DFT results

r2SCAN+rVV10 predicts that NaTlAc2Te4 (P2/m, no. 10) has a nearest neighbours (Ac–Te) of 3.31 Å, a nearest neighbours (Na–Te) of 3.39 Å and a nearest neighbours (Tl–Te) of 3.43 Å.

PET-OMAD-S (machine-learned potential) predicts that ordered CdS0.2Te0.8 (Imm2, no. 44) has a volume of 32.1 Å³/atom.

r2SCAN+rVV10 predicts that SnBr4 (P21/c, no. 14) has an electron effective mass of 0.80 m_e.

PET-MAD-S 1.6+D3(BJ) (machine-learned potential) gives CuC6F5 (Cmcm, no. 63) a volume of 12.1 Å³/atom.

DFT-r2SCAN gives MgTaNi14 (P4/mmm) an electrons per atom (filled shells, Ta 5d) of 4.2, a band centre from the Fermi level (filled shells, Ta 5d) of -3.50 eV, an electrons per atom (filled shells, Ni 3d) of 8.8 and a band centre from the Fermi level (filled shells, Ni 3d) of -2.20 eV.

DFT-r2SCAN predicts that the olivine Mn2GeS4(110) surface (top layer a half layer of Mn, then 2 S, GeS2, Mn, a half layer of Mn and Mn) has a moment within spheres of topmost atoms (Mn) of 4.13 μB.

DFT-r2SCAN predicts that KLiPO3F·H2O (P21/c) has an elastic constant (C46) of -3.3 GPa.

DFT-r2SCAN predicts that CePt2GeSi (P4/nmm, no. 129) has a magnetic moment of 0.00 μB/atom.

DFT-r2SCAN predicts that KVTeO5 (P21/c, no. 14) has an electron effective mass of 4.80 m_e.

DFT-r2SCAN gives the Co2CuGe2(211) surface (Pmma, no. 51) a surface energy of 1.58 J/m2.

PET-MAD-S 1.6 (machine-learned potential) predicts that CaCdGa3 (F222, no. 22) has a volume of 20.9 Å³/atom.

DFT-r2SCAN predicts that Hf3SnC (Cmcm) has a states at Fermi level with spin-orbit coupling of 0.43 per eV per atom.

DFT-r2SCAN gives Pb2CuPuO8 (C2/m, no. 12) an electron density of states mass of 2.2 m_e, an effective density of conduction states at 300 K of 8.1e+19 per cm³, a distance to the next conduction band of its spin of 0.29 eV, a hole mass of 2.7 m_e, a hole density of states mass of 4.8 m_e and an effective density of valence states at 300 K of 2.7e+20 per cm³.

r2SCAN + SOC predicts that electrons in LaRh3Si2 (P6/mmm) (remark: The undoped crystal's own electrons and holes change the coefficient by 10 μV/K or more up to 10²¹ per cm³ at 300 K, up to 10²¹ at 600 K and up to 10²¹ at 900 K, and the second set's often at heavier doping and lower temperature too. Those values, of which some even have their sign reversed, hang on the overlap, and on giving electrons and holes the same relaxation time) has a Seebeck coefficient at 600 K (doping 1e+18 per cm³) of 0 μV/K, a Seebeck coefficient at 600 K (doping 1e+19 per cm³) of 0 μV/K, a Seebeck coefficient at 600 K (doping 1e+20 per cm³) of 0 μV/K and a Seebeck coefficient at 600 K (doping 1e+21 per cm³) of -3 μV/K.

DFT-HSE06 predicts that Mn2FeSn3 (Cmmm, no. 65) has a calculated band gap of 0.00 eV.

DFT-r2SCAN gives CoRuP (F-43m, no. 216) a magnetic moment of 0.00 μB/atom.

DFT-r2SCAN gives Pb2O3 (Pnma, no. 62) (remark: has imaginary modes) an electronic permittivity of 8.31, a refractive index of 2.88, a birefringence of 0.054, a reflectance below the gap of 0.235, an electronic polarisability of 12.7 Å³ per formula unit and a highest polar longitudinal frequency of 555 cm-1.

r2SCAN+rVV10 gives Cs6ScS4 (P63mc, no. 186) an electrons outside the atoms per formula unit of 0.17.

DFT-r2SCAN gives TaNbO5 (Pnma, no. 62) a field gradient Vzz (Ta) of 1.37 ×10²¹ V/m², a field gradient's asymmetry (Ta) of 0.09, a quadrupole coupling size (Ta) of 105 MHz, a highest NQR line (Ta) of 22.5 MHz, a field gradient Vzz (Nb) of -1.50 ×10²¹ V/m² and a field gradient's asymmetry (Nb) of 0.52.

r2SCAN+rVV10 with HSE06 band edges gives F on Te's site in MgCd4Te5 (I-4m2) (site 4f at 0 0.5 0.05, in the growth that favours it most) a formation energy with Fermi level at valence band top (charge +1) of 0.63 eV, a formation energy with Fermi level at valence band top (charge 0) of 2.39 eV and a formation energy with Fermi level at valence band top (charge -1) of 3.31 eV.

DFT-r2SCAN predicts that BaRhAs2 (Cmcm, no. 63) has a colour CIELAB (L*) of 73, a colour CIELAB (a*) of -1, a colour CIELAB (b*) of 3 and a colour CIELAB (C*) of 3.

DFT-r2SCAN gives Mg2MoIr5B2 (P4/mbm, no. 127) a volume of 13.4 Å³/atom.

DFT-r2SCAN predicts that SrYAu2Ga2 (P-3m1) has a permittivity at 633 nm (ε1) of -5.7 and a permittivity at 633 nm (ε2) of 17.

PBEsol+SOC predicts that NdGeSi (Cmcm, no. 63) has a magnetic moment of 1.07 μB/atom.

DFT-r2SCAN gives UPd5Al2 (I4/mmm, no. 139) a mean Bader charge (U) of 1.58 e, a mean Bader charge (Pd) of -1.08 e and a mean Bader charge (Al) of 1.91 e.

r2SCAN+rVV10 with HSE06 band edges gives Ge on P's site in zinc-blende InP (F-43m) (in the growth that favours it most) (remark: further charges may be stable) a formation energy with Fermi level at valence band top (charge 0) of 1.30 eV and a formation energy with Fermi level at valence band top (charge -1) of 1.54 eV.

DFT-r2SCAN predicts that Ni3RhTe2 (P4mm, no. 99) has a volume of 15.4 Å³/atom.

DFT-HSE06 predicts that Mo3CAs (Cmcm, no. 63) (+1% equibiaxial strain in (001)) has a density of states within about 0.2 eV of the Fermi level of 0.570 states/eV per atom, an energy relative to the unstrained cell of 3.415 meV/atom and a mean in-plane stress, positive in tension of 3.888 GPa.

r2SCAN+rVV10 gives Sr4BiSbN (Cmcm, no. 63) an electrons per atom (filled shells, Bi 6s) of 1.8, a band centre from the Fermi level (filled shells, Bi 6s) of -9.47 eV, an electrons per atom (filled shells, Bi 6p) of 4.8, a band centre from the Fermi level (filled shells, Bi 6p) of -0.80 eV, an electrons per atom (filled shells, Sb 5s) of 1.8 and a band centre from the Fermi level (filled shells, Sb 5s) of -7.79 eV.

DFT-r2SCAN gives ordered Mg2.5Zn0.5In (P63/mmc, no. 194) a plasma frequency of 4.81 eV, a rms Fermi velocity of 8.32 ×10⁵ m/s, a resistivity times mean free path of 18.4 ×10⁻¹⁶ Ω m², a lowest plasma frequency of 3.99 eV, a highest plasma frequency of 5.17 eV and a resistivity times mean free path along best axis of 15.5 ×10⁻¹⁶ Ω m².

DFT-r2SCAN gives CaCuGa (C2/m, no. 12) a nearest neighbours (Cu–Ga) of 2.52 Å and a nearest neighbours (Ca–Cu) of 2.99 Å.

r2SCAN+SOC predicts that SrAgIn (Imm2) has a volume of 27.5 Å³/atom.